DFT results

Compound; Space group; Theory; Result
monoclinic H2 I1 O6 Y1; P2₁/c; r²SCAN+rVV10; ΔH_f -1.5 eV atom⁻¹
orthorhombic Be1 Hf2 N4 Sr1; Cmcm; r2SCAN; "E above hull 0.0 meV/atom; atomisation energy per atom 6.43 eV atom⁻¹; D_calc 8.83 g/cm^3; E_form (SOC) -1.742 eV atom⁻¹"